TlHPO3 in #14 was studied in r2SCAN+rVV10, where its net moment equals 0.00 μB per atom.

the interface of GaAs with Zn0.8125Mg0.1875S0.4375Se0.5625 grown on GaAs(110) was studied in HSE06 + SOC (remark: this method failed a lab check: barrier for electrons), where its electron barrier from the first layer into the second equals 0.066 eV.

Within r2SCAN+rVV10, Tl3La3ZrS8 in R-3m is found to have an energy of formation of -1.73 eV per atom.

Within r2SCAN+rVV10, K3Ag3CdBr8 in #166 is found to have an electron density of states mass of 0.36 m_e, an effective density of conduction states at 300 K of 5.5e+18 per cm³, a distance to the next conduction band of 0.97 eV, a hole mass of 2.4 m_e, a hole density of states mass of 5.1 m_e and an effective density of valence states at 300 K of 2.9e+20 per cm³.